formula	symmetry	case	theory	result
SnAt2	-	2D form, bilayer, 0° twist, At atop At	sX-LDA	electron affinity 4.15 eV
tetragonal AgZn2InSe4	I-42m	temperature: 300	PBEsol	lattice thermal conductivity in its best direction at 300 K by the Boltzmann equation in PBEsol 3.06 W/(m K); mean lattice thermal conductivity with one isotope of each element at 300 K by the Boltzmann equation in PBEsol 3.04 W/(m K); share of the heat-carrying phonons' scattering that is by four-phonon collisions at 300 K by the Boltzmann equation in PBEsol 23.6 %; free path beyond which half of the heat is carried at 300 K by the Boltzmann equation in PBEsol 83.3 nm; lattice thermal conductivity along a at 300 K by the Boltzmann equation in PBEsol 3.06 W/(m K); lattice thermal conductivity along b at 300 K by the Boltzmann equation in PBEsol 3.06 W/(m K)